First-principles data

Q: What does r2SCAN give for tetragonal La5YMg4 [No. 123]?
A: The local magnetic moment on Y is 0.29 Bohr magnetons.

Task: estimate the SevenNet-0 (machine-learned potential) result for tetragonal NbMoSi4 [No. 123].
Answer: compression modulus 185 GPa